Computed values

Crystal & Space group & Theory & ΔE$_{hull}$ [meV/atom] & Cohesive energy per atom [eV atom⁻¹] & Calculated density [g/cm^3] & Formation energy per atom including spin-orbit coupling [eV atom⁻¹] \\
\hline
RbReF6 & R-3m & r²SCAN & 0.0 & 4.34 & 4.84 & -2.639 \\